Computed values

According to SOGGA, Heusler TiCo2Al has a lowest zone-center optical phonon frequency (negative if imaginary) of 230.8 cm⁻¹.
According to PBEsol, MgSn4Te5 (I4/m) has a lowest zone-center optical phonon frequency (negative if imaginary) of 42.05 cm⁻¹.
At the r²SCAN level, BaBiO2I (I4mm) (+2.25% shear strain between [100] and [001]) shows a lowest zone-center optical phonon frequency (negative if imaginary) of 52.80 cm⁻¹, a ⟨ε_∞⟩ of 5.093 and a directionally averaged long-wavelength refractive index of 2.257.
At the MACE-MPA-0 (machine-learned potential) level, NiSi2P3 (Imm2) shows a lowest zone-center optical phonon frequency (negative if imaginary) of 99.61 cm⁻¹.
At the BEEF-vdW level, ordered In0.25Ga0.75P0.75Sb0.25 (Pm) (+6.75% shear strain between [010] and [100]) shows a lowest zone-center optical phonon frequency (negative if imaginary) of 46.67 cm⁻¹.
At the PBEsol level, Co5Ni (Cmmm) shows a lowest zone-center optical phonon frequency (negative if imaginary) of 184.9 cm⁻¹.
At the PBEsol level, La2GaFeO6 (R-3) (remark: not the ground state) shows a lowest zone-center optical phonon frequency (negative if imaginary) of -34.38 cm⁻¹.
At the LDA level, Cd2PbZnSTe3 (Amm2) shows a lowest zone-center optical phonon frequency (negative if imaginary) of -34.96 cm⁻¹.
According to SevenNet-l3i5 (machine-learned potential), BaCaAuSb (F-43m) has a lowest zone-center optical phonon frequency (negative if imaginary) of 39.46 cm⁻¹.
At the PBEsol level, ZnHOF (R3m) (started as Cm) shows a lowest zone-center optical phonon frequency (negative if imaginary) of 148.8 cm⁻¹, a ⟨ε_∞⟩ of 2.804 and a directionally averaged long-wavelength refractive index of 1.675.
At the PBEsol level, ordered Ga0.75Al0.25P0.25As0.75 (Pmm2) shows a lowest zone-center optical phonon frequency (negative if imaginary) of 66.98 cm⁻¹.
At the PBEsol level, LiRuF6 (P312) (+2.4% biaxial strain in the (0001) plane, other dimensions held) shows a lowest zone-center optical phonon frequency (negative if imaginary) of 109.5 cm⁻¹.